Crystal & Space group & System & Functional & Remark & Result & lab value \\
\hline
LaScZn$_{10}$ & Pmmm, no. 47 & - & r²SCAN & - & ρλ along the worst axis 21.4 ×10⁻¹⁶ Ω m² & - \\
Ba3(BO3)As & P63/mmc & Fe on Ba's site, site 2b at 0 0 0.25 & HSE & - & (0/-1) thermodynamic transition level above the valence band edge 1.92 eV; (0/-1) thermodynamic transition level below the conduction band edge 0.38 eV; (-1/-2) thermodynamic transition level above the valence band edge 2.16 eV; (-1/-2) thermodynamic transition level below the conduction band edge 0.13 eV & - \\
Sr$_{6}$Rh$_{2}$Pt & P$\bar{3}$1m, no. 162 & - & r²SCAN & - & average partial charge on strontium by Bader partitioning 1.14 e; average partial charge on rhodium by Bader partitioning -2.28 e; average partial charge on platinum by Bader partitioning -2.28 e & - \\
Ba2ZnWO6 & Fm-3m & - & r²SCAN & - & dimensionless Fröhlich coupling strength for electrons 3.58; binding energy of the electron polaron 241 meV; effective mass of the electron polaron 3.7 m₀; hole Fröhlich coupling constant 3.07; E$_{b}$ (hole polaron) 205 meV; ⟨ħω_LO⟩ 64 meV & - \\
BiBO$_{3}$ & P2$_{1}$/c, no. 14 & Eu-on-Bi substitution (Eu$_\text{Bi}$) & r2SCAN with HSE06 band edges & - & (0/-1) thermodynamic transition level above the valence band edge 2.46 eV; (0/-1) thermodynamic transition level below the conduction band edge 1.97 eV; (-1/-2) thermodynamic transition level above the valence band edge 3.94 eV; (-1/-2) thermodynamic transition level below the conduction band edge 0.49 eV & - \\
Sc$_{3}$S$_{4}$ & I4/mmm, no. 139 & - & r²SCAN & - & E$_{f}$ -2.2 eV per atom & - \\
SnSi$_{5}$ & P1, no. 1 & As-on-Si substitution (As$_\text{Si}$) (site 8 of 10), 1 in 30 & HSE & doubtful: it includes the strain energy of another functional's geometry & substitution energy 0.7 eV & - \\
Tm$_{4}$O$_{4}$(BO$_{3}$)Cl & P2$_{1}$/c, no. 14 & O vacancy (V$_\text{O}$), site 4e at 0.08 0.62 0.59 & r2SCAN with HSE06 band edges & further charges may be stable & full width at half maximum of the emission band at room temperature for hole capture at charge +1 0.71 eV & - \\
FePtAl & Cmcm & - & r²SCAN & - & partial DOS of Fe 3d states at E$_{F}$ per eV and Fe atom 0.58; partial DOS of Pt 5d states at E$_{F}$ per eV and Pt atom 0.17; partial DOS of Al 3p states at E$_{F}$ per eV and Al atom 0.19 & - \\
YMn2Ge2 & I4/mmm & (001) surface, ending in Y over Ge and 2 Mn & r²SCAN & - & electron work function 2.6 eV & - \\
WPd5Cu4 & P4/mmm & - & r²SCAN & - & E$_{f}$ -0.1 eV per atom & - \\
AsSe glass (atomic ratio As:Se = 26:74) & - & - & r2SCAN with HSE06's shift & a learned potential made the glass; this method failed a lab check: Tauc gap, between like materials & calculated E$_{g}$ (Tauc) 1.553 eV & - \\
La$_{2}$ON & R$\bar{3}$m, no. 166 & - & r²SCAN & - & plasma frequency 5.08 eV; v$_{F}$,rms 7.75 ×10⁵ m/s; ρλ 15.2 ×10⁻¹⁶ Ω m²; ħω_p,min 5.00 eV; maximum Drude plasma frequency 5.25 eV; product of resistivity and electron mean free path along the most favourable axis 14.0 ×10⁻¹⁶ Ω m² & - \\
δ′-SrSiO$_{3}$ & - & Si vacancy (V$_\text{Si}$), site 4e at 0.16 0.09 0.41 & r2SCAN with HSE06 band edges & - & unpaired electron count at charge -4 0.00 & - \\
Sr2Fe2OSe2F2 & I4/mmm & - & r²SCAN & - & occupation n_2p per F atom 5.8; occupied F 2p band center relative to the valence band maximum -5.93 eV & - \\
Rb2NpF6 & Cmcm & - & r²SCAN & - & effective hole mass along the crystallographic c axis 30 m₀ & - \\
V$_{5}$S$_{8}$ & C2/m, no. 12 & - & r²SCAN & - & density 3.76 g/cm³; decomposition energy ΔE$_{d}$ (compound minus competing phases) -21 meV atom⁻¹; energy of cohesion 4.81 eV per atom & density = 3.9 g/cm³ (single crystal, F2/m setting, measured density) \\
InAl$_{3}$N$_{3}$As & Pm, no. 6 & at 8 GPa & r²SCAN & - & mean density of states in a window of roughly ±0.2 eV centred on E$_{F}$ 0.042 states/eV per atom & - \\
K$_{2}$VO$_{2}$F$_{3}$ & Pnma, no. 62 & - & r2SCAN shifted to the HSE06 gap & - & long-wavelength refractive index 1.68; optical permittivity ε$_{opt}$ 2.83; n(589 nm) 1.71; optical birefringence (λ → ∞) 0.240; Δn at 589 nm 0.269; Abbe number V$_{d}$ 33 & - \\
Hf$_{4}$NbPd$_{3}$ & P4/mmm, no. 123 & - & r²SCAN & - & density of states at the Fermi level with spin-orbit coupling 0.98 per eV per atom & - \\
RbUI$_{2}$Br$_{8}$ & P$\bar{1}$, no. 2 & - & r2SCAN+rVV10 & - & magnitude of m$_{s}$(U) with SOC 1.09 μ_B & - \\
La4Pd2Sn5 & C2/m & - & r²SCAN & - & absorptive part of the interband relative permittivity at 0.5 eV 38; absorptive part of the interband relative permittivity at 0.75 eV 27; absorptive part of the interband relative permittivity at 1 eV 26; absorptive part of the interband relative permittivity at 1.25 eV 23; absorptive part of the interband relative permittivity at 1.5 eV 22; absorptive part of the interband relative permittivity at 2 eV 21 & - \\
CrIr & P4/mmm, no. 123 & on the lattice of VIr & GGA-PBEsol & - & B$_{0}$ 255 GPa & - \\
MgPd$_{5}$Au$_{2}$ & Pbam, no. 55 & - & r²SCAN & - & 450 nm reflectance 54 %; 550 nm reflectance 59 %; 633 nm reflectance 62 %; 650 nm reflectance 63 % & - \\
C$_{18}$H$_{10}$Cr$_{2}$O$_{6}$ & P2$_{1}$/c, no. 14 & - & r2SCAN+rVV10 & - & occupation n_2p per O atom 4.5; occupied O 2p band center relative to the valence band maximum -6.05 eV & - \\
PbSbSe2F & P4/nmm & - & r2SCAN+rVV10 & - & E$_{f}$ -1.0 eV per atom & - \\
CsCr(NH$_{3}$)$_{6}$(ClO$_{4}$)$_{2}$Cl$_{2}$ & R$\bar{3}$, no. 148 & - & r2SCAN+U+rVV10 & - & size of the Cr NMR quadrupolar coupling C$_{Q}$ 0.054 MHz; highest pure quadrupole resonance frequency of chromium 0.027 MHz; electric field gradient (EFG) V$_{zz}$ at nitrogen nuclei -4.48 ×10²¹ V/m²; EFG asymmetry (N) 0.02; size of the N NMR quadrupolar coupling C$_{Q}$ 2.21 MHz; highest pure quadrupole resonance frequency of nitrogen 1.67 MHz & - \\
Ga3AlAs2P2 & Pmm2 & - & PET-OMat-S (machine-learned potential) & - & volume 22 Å³/atom & - \\
V$_{4}$CP$_{2}$N & P$\bar{3}$m1, no. 164 & - & r²SCAN & - & ρλ along the worst axis 12.6 ×10⁻¹⁶ Ω m² & - \\
CoPd$_{6}$Cu & C2/m, no. 12 & - & r²SCAN & - & Co magnetic moment 2.38 μ_B & - \\
NiCu & P6$_{3}$/mmc, no. 194 & - & r²SCAN & - & percentage lattice strain Δa/a at 1% volume dilatation 0.33; linear strain along c (%) per 1% increase in volume 0.34 & - \\
C$_{6}$H$_{10}$N$_{3}$O$_{6}$PZn & P$\bar{1}$, no. 2 & valence-band holes & r2SCAN + spin-orbit coupling & The holes are so heavy that they may hop rather than move in bands, which the calculation assumes & 300 K Seebeck coefficient when doped to 1e+18 carriers per cubic centimeter 733 μV K⁻¹; 300 K Seebeck coefficient when doped to 1e+19 carriers per cubic centimeter 534 μV K⁻¹; 300 K Seebeck coefficient when doped to 1e+20 carriers per cubic centimeter 335 μV K⁻¹ & - \\